DFT results

Calculations on Li3LuAt6 (P312, No. 149) (wavelength: 193) with HSE06 with independent particles yield an optical absorption coefficient at 193 nm (HSE06 bands) of 95.37 per μm, an ε_∞ (HSE06-IPA) of 4.97 and an Abbe number from the HSE06 band structure of 14.2.